DFT results

Ag<sub>3</sub>S<sub>2</sub>SbSe<sub>2</sub> [C2], F on the S site, in the growth that favours it most
functional: r2SCAN+rVV10 with HSE06 band edges
remark: further charges may be stable
defect formation energy at the valence band maximum (q = +1): 0.57 eV
defect formation energy at the valence band maximum (q = -1): 1.72 eV

ordered CdTe<sub>0.5</sub>Se<sub>0.5</sub> [P-4m2], Se self-interstitial, in the growth that favours it most
functional: r2SCAN+rVV10 with HSE06 band edges
defect formation energy at the valence band maximum (q = 0): 1.51 eV
defect formation energy at the valence band maximum (q = -1): 3.66 eV
defect formation energy at the valence band maximum (q = -2): 5.20 eV